Calculated properties

* triclinic C$_3$H$_{10}$CuO$_8$ [P$\bar{1}$]: r²SCAN+rVV10 volume of the unit cell 363.0 Å³, number of formula units Z 2
* tetragonal GeSe [I4/mmm]: r²SCAN+rVV10 volume of the unit cell (Z = 2) 87.45 Å³
* monoclinic K$_3$FeO$_3$ [C2/m]: r²SCAN+U volume of the unit cell (28 atoms) 500.4 Å³, volume per atom 17.87 Å³
* rhombohedral Tl$_3$Ce$_3$HfS$_8$ [R$\bar{3}$m]: r²SCAN+rVV10 volume of the unit cell (hexagonal axes, 45 atoms) 1288 Å³
* Ta3TiMn8In4 [Pm-3m]: DFT-PBEsol volume of the unit cell 229.4 Å³, number of formula units Z 1
* monoclinic CrTc$_2$O$_2$F$_7$ [C2/c]: r²SCAN+U volume of the unit cell 601.9 Å³, number of atoms in the cell 48
* Ge3Si2C3 [Pm]: PET-MAD-S 1.6 (machine-learned potential) volume of the unit cell 109.3 Å³, number of atoms in the cell 8, volume per atom 13.66 Å³
* SmSbTe [P4/nmm]: DFT-PBE volume of the unit cell (Z = 2) 181.7 Å³
* Ta2MoC2Si [I4mm]: DFT-PBEsol volume of the unit cell (Z = 2) 158.3 Å³, volume per atom 13.19 Å³
* Fe4Co [Fmmm]: SevenNet-0 (machine-learned potential) (remark: doubtful: it relaxed to a cell whose proportions differ from the given one's by over 8%) volume of the unit cell 213.7 Å³, number of atoms in the cell 20, volume per atom 10.68 Å³
* ZrCo2 [Fd-3m]: DFT-PBEsol volume of the unit cell 314.2 Å³, number of atoms in the cell 24
* monoclinic Ba$_2$Au$_6$AgZn [C2/m]: DFT-PBEsol volume of the unit cell (Z = 2) 490.0 Å³